The (201) facet of SrB4 (P4/mbm, tetragonal) was studied in r2SCAN+rVV10, where its surface formation energy equals 1.85 J m⁻².
Within G0W0+BSE, KLi2F3 (Immm) is found to have an Eb (lowest direct exciton) of 1.754 eV, a spectral position of the lowest-energy bright exciton of 10.11 eV and a n(589 nm) with excitonic effects of 1.409.
Within r2SCAN, SnSc6S4 (Cmcm, orthorhombic) (remark: metallic, and in good metals electrons carry most of the heat) is found to have a Pugh ratio (K/G) of 2.18, a longitudinal acoustic velocity of 6.13 km s⁻¹, a vt of 3.27 km s⁻¹, an average elastic wave velocity vm of 3.65 km s⁻¹, a Debye characteristic temperature of 404 K and a κL,min of 0.97 W/m·K.
Within r2SCAN, inverse Heusler CoMn2Si is found to have a σ_abs/V for a small spherical nanoparticle in water at λ = 400–700 nm of 7.8 μm²/μm³ and a σ_abs/V for a small spherical nanoparticle in water at λ = 700–1350 nm of 3.2 μm²/μm³.
Within r2SCAN+rVV10, Ba2H2O (Ibam, orthorhombic) is found to have a ΔE_hull of 81 meV per atom, an E_coh of 3.84 eV/atom and a density of 4.11 g/cm^3.
Sb2SSeTe (C2/m, monoclinic) was studied in rev-vdW-DF2 (remark: without LO-TO splitting), where its maximum zone-center phonon frequency (no LO-TO splitting) equals 208 cm^-1.
Within HSE06, interstitial Cl in amorphous ZnSnO3 (mean over sites) (remark: this method failed its lab check; a learned potential made the glass) is found to have an effective Hubbard correlation energy U of the defect in the 0 charge state of -0.82 eV.
Within r2SCAN with HSE06 band edges, an indium-on-strontium antisite in double perovskite TaInSr2O6 is found to have an emission FWHM at 300 K for hole capture in charge state -1 of 0.64 eV.
Within r2SCAN, PtZrSSe3 (P3m1, trigonal) (remark: doubtful: it includes the strain energy of another functional's geometry) is found to have a formation energy from the elements of -1.08 eV/atom.
The (010) facet of CsSO3F (P21/c, monoclinic) (outermost layer half a plane of O, subsurface S, Cs, OF, OF, Cs, S and 4 O) was studied in r2SCAN, where its surface formation energy equals 0.19 J m⁻².
Within PBEsol, a neutral platinum-on-gallium antisite (site 2 of 3) in Ga4Zn3PtCa2 (P-4m2, tetragonal) (30-atom supercell, referenced to the pure elements) is found to have a defect formation enthalpy ΔHf of -0.82 eV.
Within r2SCAN+rVV10, C37H28O4 (I-4, tetragonal) is found to have a valence-band separation Ev1 − Ev2 of 0.02 eV.